Computed values

Zn₄Au₂La in P4₂/mnm, #136 | r2SCAN | Zn 3d electron count per atom (filled states) 10 | occupied Zn 3d band center relative to the Fermi level -7.69 eV